First-principles data

Calculations on Ga2 In6 O8 Pt1 (Fm-3m, cubic) with r2SCAN, harmonic yield a r2SCAN ratio of the top to the bottom of the first phonon gap (1 if gapless) of 1.1, a zero-point energy (ZPE) calculated with r2SCAN of 52.6 meV/atom and a vibrational entropy S_vib at 298 K (r2SCAN) of 413 J/(mol K).
Calculations on La2 O12 W3 (C2/c, monoclinic) with r2SCAN, quasi-harmonic to first order, at constant pressure, with the electrons' part, if any yield a heat capacity at constant pressure at 300 K (r2SCAN) of 321 J/(mol K).
With PBEsol+DMFT, we obtain for Ti2GeSi3 (P4/nmm) a linear specific heat coefficient γ of 12.306 mJ/(mol K²).
With PBEsol+DMFT, we obtain for Hf2 O1 Ti2 (P4/mmm, tetragonal) (uniaxially strained by +2% along [110]) a linear specific heat coefficient γ of 9.830 mJ/(mol K²).
Calculations on Al2 Au4 Mg1 Sc1 (R-3m, rhombohedral) with r2SCAN yield an energy above hull (E_hull) of 64 meV/atom, a cohesive energy Ec of 3.92 eV atom⁻¹, a density of states at the Fermi energy of 0.37 per eV per atom, an unrenormalised electronic heat capacity coefficient of 6.96 mJ/(mol K²), a theoretical density of 11.03 g/cm³ and an E_form (SOC) of -0.619 eV atom⁻¹.
With r2SCAN, we obtain for O24 P6 Sn4 Sr1 (R-3, rhombohedral) a CV at 50 K of 94 J/(mol K), a CV at 100 K of 234 J/(mol K), a CV at 200 K of 441 J/(mol K), a CV at 298 K of 567 J/(mol K), a CV at 600 K of 749 J/(mol K) and a CV at 1000 K of 822 J/(mol K).
Calculations on CeCuGa3 (I4mm) with r2SCAN yield an energy above hull (E_hull) of 0.0 meV/atom, a cohesive energy Ec of 3.84 eV atom⁻¹, a density of states at the Fermi energy of 0.42 per eV per atom, an unrenormalised electronic heat capacity coefficient of 5.00 mJ/(mol K²) and a theoretical density of 7.37 g/cm³.
With r2SCAN, we obtain for Ca1 O3 Sr2 (Fddd, orthorhombic) a vibrational entropy at 50 K of 7.8 J/(mol K), a vibrational entropy at 100 K of 37.2 J/(mol K), a vibrational entropy at 200 K of 100.8 J/(mol K), a vibrational entropy at 298 K of 150.6 J/(mol K), a vibrational entropy at 600 K of 248.4 J/(mol K) and a vibrational entropy at 1000 K of 322.8 J/(mol K).
With r2SCAN, we obtain for Ag1 La2 Pd4 Sn3 (P-4m2, tetragonal) an energy above hull (E_hull) of 26 meV/atom, a cohesive energy Ec of 4.46 eV atom⁻¹, a density of states at the Fermi energy of 0.59 per eV per atom, an unrenormalised electronic heat capacity coefficient of 14.0 mJ/(mol K²), a theoretical density of 8.65 g/cm³ and an E_form (SOC) of -0.762 eV atom⁻¹.
Calculations on Sc3SnN (Pm-3m) with r2SCAN, harmonic yield a r2SCAN ratio of the top to the bottom of the first phonon gap (1 if gapless) of 1.33, a zero-point energy (ZPE) calculated with r2SCAN of 44.5 meV/atom and a vibrational entropy S_vib at 298 K (r2SCAN) of 131.5 J/(mol K).
Calculations on Au1 Co1 Ge2 (R-3m, rhombohedral) with r2SCAN yield an energy above hull (E_hull) of 144 meV/atom, a cohesive energy Ec of 3.89 eV atom⁻¹, a density of states at the Fermi energy of 0.38 per eV per atom, an unrenormalised electronic heat capacity coefficient of 3.60 mJ/(mol K²), a theoretical density of 10.36 g/cm³ and an E_form (SOC) of 0.089 eV atom⁻¹.
With r2SCAN, we obtain for Co14 Ni1 Pd1 (Amm2, orthorhombic) an energy above hull (E_hull) of 47 meV/atom, a cohesive energy Ec of 4.64 eV atom⁻¹, a density of states at the Fermi energy of 0.82 per eV per atom, an unrenormalised electronic heat capacity coefficient of 30.7 mJ/(mol K²) and a theoretical density of 9.38 g/cm³.
With r2SCAN+rVV10, we obtain for Fe2 Nb5 Se20 V1 (Pm, monoclinic) an energy above hull (E_hull) of 14 meV/atom, a cohesive energy Ec of 4.39 eV atom⁻¹, a density of states at the Fermi energy of 0.31 per eV per atom, an unrenormalised electronic heat capacity coefficient of 20.2 mJ/(mol K²) and a theoretical density of 6.00 g/cm³.
With PBEsol, we obtain for C2 Si1 Ti1 (P63mc, hexagonal) a softest optical mode frequency at q = 0 (negative if unstable) of 103.1 cm⁻¹, an average linear thermal expansion coefficient at 300 K of 2.239 ×10⁻⁶ K⁻¹, a mode-averaged Grüneisen parameter at T = 300 K of 0.535, a constant-pressure heat capacity (Cp) at 300 K of 64.40 J/(mol K) and a standard entropy at 298.15 K of 52.04 J/(mol K).
With r2SCAN, we obtain for As2 Cd1 (I4122, tetragonal) a softest optical mode frequency at q = 0 (negative if unstable) of 51.59 cm⁻¹, an average linear thermal expansion coefficient at 300 K of 8.635 ×10⁻⁶ K⁻¹, a mode-averaged Grüneisen parameter at T = 300 K of 0.732, a constant-pressure heat capacity (Cp) at 300 K of 71.73 J/(mol K) and a standard entropy at 298.15 K of 117.96 J/(mol K).
With PET-OMAD-S (machine-learned potential), we obtain for Ba1 Li1 P1 (Cmcm, orthorhombic) an average linear thermal expansion coefficient at 300 K of 19.86 ×10⁻⁶ K⁻¹, a mode-averaged Grüneisen parameter at T = 300 K of 1.504, a constant-pressure heat capacity (Cp) at 300 K of 70.62 J/(mol K) and a standard entropy at 298.15 K of 101.43 J/(mol K).
Calculations on Ca5Mg4Al (P4/mmm) with r2SCAN yield an energy above hull (E_hull) of 41 meV/atom, a cohesive energy Ec of 2.19 eV atom⁻¹, a density of states at the Fermi energy of 0.71 per eV per atom, an unrenormalised electronic heat capacity coefficient of 16.8 mJ/(mol K²) and a theoretical density of 1.79 g/cm³.
With r2SCAN, we obtain for SrCaCuSi3 (Fmmm) an energy above hull (E_hull) of 4 meV/atom, a cohesive energy Ec of 4.18 eV atom⁻¹, a density of states at the Fermi energy of 0.14 per eV per atom, an unrenormalised electronic heat capacity coefficient of 1.92 mJ/(mol K²) and a theoretical density of 3.56 g/cm³.
With r2SCAN, we obtain for Hf6 Ni1 Rh5 (Immm, orthorhombic) an energy above hull (E_hull) of 73 meV/atom, a cohesive energy Ec of 6.63 eV atom⁻¹, a density of states at the Fermi energy of 0.63 per eV per atom, an unrenormalised electronic heat capacity coefficient of 17.8 mJ/(mol K²), a theoretical density of 13.38 g/cm³ and an E_form (SOC) of -0.806 eV atom⁻¹.
Calculations on Br1 O4 Y3 (Cmcm, orthorhombic) with r2SCAN yield a vibrational entropy at 50 K of 18.4 J/(mol K), a vibrational entropy at 100 K of 57.6 J/(mol K), a vibrational entropy at 200 K of 132.8 J/(mol K), a vibrational entropy at 298 K of 193.6 J/(mol K), a vibrational entropy at 600 K of 318.4 J/(mol K) and a vibrational entropy at 1000 K of 417.6 J/(mol K).
With PBEsol+DMFT, we obtain for the (001) Co1 Cr2 Se4 surface (C2/m, monoclinic) (5.4 Å slab) a linear specific heat coefficient γ of 34.762 mJ/(mol K²).
With r2SCAN, we obtain for Co2 Hf5 Ir1 (I4/mcm, tetragonal) an energy above hull (E_hull) of 87 meV/atom, a cohesive energy Ec of 6.47 eV atom⁻¹, a density of states at the Fermi energy of 0.75 per eV per atom, an unrenormalised electronic heat capacity coefficient of 14.08 mJ/(mol K²), a theoretical density of 13.95 g/cm³ and an E_form (SOC) of -0.437 eV atom⁻¹.
With PBEsol+DMFT, we obtain for the (100) Co1 In2 surface (Fddd, orthorhombic) (5.2 Å slab) a linear specific heat coefficient γ of 26.607 mJ/(mol K²).
With r2SCAN, we obtain for B2 Ba1 Mg1 O5 (P21/c, monoclinic) a CV at 50 K of 26.1 J/(mol K), a CV at 100 K of 62.1 J/(mol K), a CV at 200 K of 112.5 J/(mol K), a CV at 298 K of 142.2 J/(mol K), a CV at 600 K of 189.0 J/(mol K) and a CV at 1000 K of 209.7 J/(mol K).
Calculations on the (11-20) surface of CaRhSb2 (R3m) (4.3 Å film) with PBEsol+DMFT yield a linear specific heat coefficient γ of 10.052 mJ/(mol K²).
Calculations on La6GaAl2 (Immm) with r2SCAN yield an energy above hull (E_hull) of 85 meV/atom, a cohesive energy Ec of 4.04 eV atom⁻¹, a density of states at the Fermi energy of 1.14 per eV per atom, an unrenormalised electronic heat capacity coefficient of 24.21 mJ/(mol K²) and a theoretical density of 5.51 g/cm³.
Calculations on Ca1 Ge2 Ir2 (P4/nmm, tetragonal) with r2SCAN yield an energy above hull (E_hull) of 41 meV/atom, a cohesive energy Ec of 5.51 eV atom⁻¹, a density of states at the Fermi energy of 0.40 per eV per atom, an unrenormalised electronic heat capacity coefficient of 4.70 mJ/(mol K²), a theoretical density of 10.53 g/cm³ and an E_form (SOC) of -0.678 eV atom⁻¹.
With r2SCAN+rVV10, we obtain for Bi1 In2 La1 Te4 (P2/m, monoclinic) an energy above hull (E_hull) of 113 meV/atom, a cohesive energy Ec of 3.49 eV atom⁻¹, a density of states at the Fermi energy of 0.03 per eV per atom, an unrenormalised electronic heat capacity coefficient of 0.56 mJ/(mol K²), a theoretical density of 6.47 g/cm³ and an E_form (SOC) of -0.704 eV atom⁻¹.
With r2SCAN, we obtain for Mg1 Mo1 Ni14 (P4/mmm, tetragonal) an energy above hull (E_hull) of 39 meV/atom, a cohesive energy Ec of 4.54 eV atom⁻¹, a density of states at the Fermi energy of 0.94 per eV per atom, an unrenormalised electronic heat capacity coefficient of 35.7 mJ/(mol K²) and a theoretical density of 8.84 g/cm³.
With PBEsol+DMFT, we obtain for Ge2 Mg1 Rh2 Sr1 (P-3m1, trigonal) a linear specific heat coefficient γ of 7.284 mJ/(mol K²).
Calculations on La2Mn2CSi2 (C2/m) with PBEsol+DMFT yield a linear specific heat coefficient γ of 16.422 mJ/(mol K²).
With PBEsol, we obtain for Ca1 Mg2 Sb2 (C2/m, monoclinic) an average linear thermal expansion coefficient at 300 K of 14.04 ×10⁻⁶ K⁻¹, a mode-averaged Grüneisen parameter at T = 300 K of 1.268, a constant-pressure heat capacity (Cp) at 300 K of 120.10 J/(mol K) and a standard entropy at 298.15 K of 180.55 J/(mol K).